Calculated properties

DFT-r2SCAN predicts that PrPm3Sm2N6 in C2/m has an electrons per atom (filled shells, Pr 5d) of 1.5, a band centre from the valence band top (filled shells, Pr 5d) of -1.81 eV, an electrons per atom (filled shells, Pm 5d) of 1.5, a band centre from the valence band top (filled shells, Pm 5d) of -1.78 eV, an electrons per atom (filled shells, Sm 5d) of 1.5 and a band centre from the valence band top (filled shells, Sm 5d) of -1.77 eV.
DFT-r2SCAN predicts that V₅MoSb₂ in #115 has an electrons per atom (filled shells, Sb 5p) of 3.6 and a band centre from the Fermi level (filled shells, Sb 5p) of -4.75 eV.
DFT-r2SCAN gives Ba₃Ag₂Al₄ in #12 an electrons per atom (filled shells, Ba 5p) of 6.0, a band centre from the Fermi level (filled shells, Ba 5p) of -13.97 eV, an electrons per atom (filled shells, Ag 4d) of 9.8, a band centre from the Fermi level (filled shells, Ag 4d) of -5.06 eV, an electrons per atom (filled shells, Al 3p) of 2.8 and a band centre from the Fermi level (filled shells, Al 3p) of -1.87 eV.
DFT-r2SCAN predicts that NiPt₃Zn₄ in #139 has an electrons per atom (filled shells, Ni 3d) of 9.1, a band centre from the Fermi level (filled shells, Ni 3d) of -1.43 eV, an electrons per atom (filled shells, Pt 5d) of 9.3, a band centre from the Fermi level (filled shells, Pt 5d) of -3.49 eV, an electrons per atom (filled shells, Zn 3d) of 10 and a band centre from the Fermi level (filled shells, Zn 3d) of -7.41 eV.
DFT-r2SCAN gives HfAuGa₂ in #123 an electrons per atom (filled shells, Ga 4p) of 2.2 and a band centre from the Fermi level (filled shells, Ga 4p) of -3.94 eV.
DFT-r2SCAN predicts that LaMnN₃ in #12 has an electrons per atom (filled shells, La 5d) of 1.5, a band centre from the valence band top (filled shells, La 5d) of -3.18 eV, an electrons per atom (filled shells, La 4f) of 0.2, a band centre from the valence band top (filled shells, La 4f) of -1.91 eV, an electrons per atom (filled shells, Mn 3d) of 5.4 and a band centre from the valence band top (filled shells, Mn 3d) of -2.38 eV.
r2SCAN+rVV10 predicts that C26H20N2O2S4 in P-1 has an electrons per atom (filled shells, C 2p) of 2.7, a band centre from the valence band top (filled shells, C 2p) of -5.42 eV, an electrons per atom (filled shells, H 1s) of 0.7, a band centre from the valence band top (filled shells, H 1s) of -5.82 eV, an electrons per atom (filled shells, O 2p) of 4.6 and a band centre from the valence band top (filled shells, O 2p) of -4.48 eV.
r2SCAN+rVV10 gives Rb₃MnSc₃Te₈ in #166 an electrons per atom (filled shells, Rb 4p) of 6.0, a band centre from the Fermi level (filled shells, Rb 4p) of -11.68 eV, an electrons per atom (filled shells, Mn 3d) of 5.4, a band centre from the Fermi level (filled shells, Mn 3d) of -3.38 eV, an electrons per atom (filled shells, Sc 3d) of 1.7 and an electrons per atom (filled shells, Te 5s) of 1.8.
r2SCAN+rVV10 predicts that CsYZnTe₃ in #63 has an electrons per atom (filled shells, Cs 5p) of 6.0, a band centre from the valence band top (filled shells, Cs 5p) of -8.55 eV, an electrons per atom (filled shells, Y 4d) of 1.9, an electrons per atom (filled shells, Zn 3d) of 10, a band centre from the valence band top (filled shells, Zn 3d) of -6.93 eV and an electrons per atom (filled shells, Te 5s) of 1.8.
DFT-r2SCAN predicts that BaGa4Ge3 in P4/mmm has an electrons per atom (filled shells, Ge 4s) of 1.4, a band centre from the Fermi level (filled shells, Ge 4s) of -8.67 eV, an electrons per atom (filled shells, Ge 4p) of 2.8 and a band centre from the Fermi level (filled shells, Ge 4p) of -3.63 eV.
DFT-r2SCAN predicts that PrCuGa₃ in #107 has an electrons per atom (filled shells, Pr 5d) of 2.3, a band centre from the Fermi level (filled shells, Pr 5d) of -2.37 eV, an electrons per atom (filled shells, Cu 3d) of 9.7, a band centre from the Fermi level (filled shells, Cu 3d) of -3.62 eV, an electrons per atom (filled shells, Ga 4s) of 1.1 and a band centre from the Fermi level (filled shells, Ga 4s) of -6.55 eV.
DFT-r2SCAN gives LaTiIr2Zn in I-4m2 an electrons per atom (filled shells, La 5d) of 2.2, a band centre from the Fermi level (filled shells, La 5d) of -2.96 eV, an electrons per atom (filled shells, La 4f) of 0.2, a band centre from the Fermi level (filled shells, La 4f) of -2.24 eV, an electrons per atom (filled shells, Ti 3d) of 2.8 and a band centre from the Fermi level (filled shells, Ti 3d) of -2.21 eV.